PdPt2Cu in Imma by r²SCAN -> palladium 4d density of states at the Fermi energy per eV per palladium atom 0.88, platinum 5d density of states at the Fermi energy per eV per platinum atom 1.03, copper 3d density of states at the Fermi energy per eV per copper atom 0.20
Pd5Ga2Al in Pbam by r²SCAN -> palladium 4d density of states at the Fermi energy per eV per palladium atom 0.28, gallium 4s density of states at the Fermi energy per eV per gallium atom 0.031, gallium 4p density of states at the Fermi energy per eV per gallium atom 0.45, aluminum 3p density of states at the Fermi energy per eV per aluminum atom 0.21
Ag2Sn in I4/mmm by r²SCAN -> silver 4d density of states at the Fermi energy per eV per silver atom 0.054, tin 5s density of states at the Fermi energy per eV per tin atom 0.073, tin 5p density of states at the Fermi energy per eV per tin atom 0.52
IrNb9S20 in P-1 by r2SCAN+rVV10 -> iridium 5d density of states at the Fermi energy per eV per iridium atom 0.11, niobium 4d density of states at the Fermi energy per eV per niobium atom 0.71, sulfur 3p density of states at the Fermi energy per eV per sulfur atom 0.13